We ran r2SCAN+rVV10 on Cs1 Mg1 Sc1 Te3 [Cmcm] and found that its mean Bader charge (Cs) is 0.78 e, its mean Bader charge (Mg) is 1.60 e, its mean Bader charge (Sc) is 1.72 e and its mean Bader charge (Te) is -1.37 e.
We ran DFT-r2SCAN on Sc3 Ti1 Zr4 [Pmm2] and found that its mean Bader charge (Sc) is 0.91 e, its mean Bader charge (Zr) is -0.46 e and its mean Bader charge (Ti) is -0.90 e.
We ran r2SCAN+U on Mg1 Mn4 O8 [Pc] and found that its mean Bader charge (Mg) is 1.76 e, its mean Bader charge (Mn) is 1.90 e and its mean Bader charge (O) is -1.17 e.
When As7 In8 P1 [F$\bar{4}$3m] is calculated with r2SCAN+rVV10, the mean Bader charge (In) is 0.85 e, the mean Bader charge (As) is -0.84 e and the mean Bader charge (P) is -0.95 e.
We ran r2SCAN+rVV10 on Al1 Te4 Y5 [I4/m] and found that its mean Bader charge (Y) is 1.61 e, its mean Bader charge (Al) is -1.99 e and its mean Bader charge (Te) is -1.51 e.
We ran DFT-r2SCAN on Ru6 Ti5 W1 [Immm] and found that its mean Bader charge (Ti) is 1.45 e, its mean Bader charge (W) is 0.50 e and its mean Bader charge (Ru) is -1.29 e.
When Ge1 Rh2 Sc1 [P4/mmm] is calculated with DFT-r2SCAN, the mean Bader charge (Sc) is 1.59 e, the mean Bader charge (Rh) is -0.78 e and the mean Bader charge (Ge) is -0.03 e.
When Na1 Np1 O6 Pb2 [P2$_{1}$/c] is calculated with DFT-r2SCAN, the mean Bader charge (Na) is 0.89 e, the mean Bader charge (Pb) is 1.41 e, the mean Bader charge (Np) is 2.87 e and the mean Bader charge (O) is -1.10 e.
We ran DFT-r2SCAN on Ca2 La1 S4 Sr1 [P2/m] and found that its mean Bader charge (Sr) is 1.46 e, its mean Bader charge (Ca) is 1.49 e, its mean Bader charge (La) is 1.71 e and its mean Bader charge (S) is -1.54 e.
We ran r2SCAN+rVV10 on Nb2VS6 [C2/m] and found that its mean Bader charge (Nb) is 1.95 e, its mean Bader charge (V) is 1.45 e and its mean Bader charge (S) is -0.89 e.
When O4 Rb2 U1 [I4/mmm] is calculated with DFT-r2SCAN, the mean Bader charge (Rb) is 0.86 e, the mean Bader charge (U) is 2.96 e and the mean Bader charge (O) is -1.17 e.
We ran r2SCAN+rVV10 on AgBiTe2 [Pnma] and found that its mean Bader charge (Ag) is 0.19 e, its mean Bader charge (Bi) is 0.80 e and its mean Bader charge (Te) is -0.50 e.